{"compound": "C14 ZrAl2 (10-13)", "method": "r2SCAN", "surface energy σ [J/m²]": 1.8}
{"compound": "strontium calcium vanadium fluoride SrCaVF6", "space_group": "P-31c, #163", "system": "(10-10) surface, outermost layer Ca (out of CaVF2), subsurface 2 F, VF2 (out of CaVF2) and 2 F", "method": "r2SCAN+U", "surface energy σ [J/m²]": 0.8}
{"compound": "TiTaC", "space_group": "P3m1", "system": "(11-20) surface, 7.6 Å film", "method": "optB88-vdW", "remark": "doubtful: it includes the strain energy of another functional's geometry", "surface energy σ [J/m²]": 3.3}
{"compound": "α-Mg3Bi2", "space_group": "P-3m1", "system": "(0001) surface, ending in half a plane of Mg over Bi", "method": "r2SCAN+rVV10", "surface energy σ [J/m²]": 0.5}
{"compound": "magnesium scandium sulfide MgSc6S8", "space_group": "P-1, #2", "system": "(11-2) surface", "method": "r2SCAN", "surface energy σ [J/m²]": 0.6}
{"compound": "tungsten iron phosphide WFeP8", "space_group": "P-31c, #163", "system": "(10-10) surface, outermost layer WP2, subsurface 2 P", "method": "r2SCAN", "surface energy σ [J/m²]": 1.4}
{"compound": "scandium rhodium telluride ScRhTe", "space_group": "P6_3mc, #186", "system": "(21-30) surface", "method": "r2SCAN", "surface energy σ [J/m²]": 0.8}
{"compound": "strontium copper bismuth selenide SrCuBiSe3", "space_group": "P2_1/m, #11", "system": "(010) surface, 6.1 Å film", "method": "PBEsol", "surface energy σ [J/m²]": 0.6}
{"compound": "Zr3CAs (110)", "space_group": "Cmcm, #63", "system": "10.0 Å film", "method": "PET-OMAD-S (machine-learned potential)", "surface energy σ [J/m²]": 2.2}
{"compound": "ordered MgGe0.5Si0.5O3 (010)", "space_group": "P2_1/c, #14", "system": "10.1 Å film", "method": "SevenNet-l3i5+D3(BJ) (machine-learned potential)", "surface energy σ [J/m²]": 1.8}
{"compound": "Mg5Ag2Sb4", "space_group": "I-42m", "system": "(102) surface", "method": "r2SCAN", "surface energy σ [J/m²]": 0.5}
{"compound": "calcium magnesium antimonide CaMg2Sb2", "space_group": "P-3m1, #164", "system": "(10-11) surface", "method": "r2SCAN", "surface energy σ [J/m²]": 0.5}